crystal  space group  theory  optical dielectric constant (real part, 633 nm)  imaginary relative permittivity (2nk) at 633 nm
Zr3AgGa3  C2/m  DFT (r2SCAN)  -0.47  15
orthorhombic Y2Ni2Sn3  Cmcm  DFT (r2SCAN)  2.1  18
rhombohedral LaFeSi2  R-3m  DFT (r2SCAN)  0.50  14
tetragonal Ti3WMn2  P4/mmm  DFT (r2SCAN)  0.52  17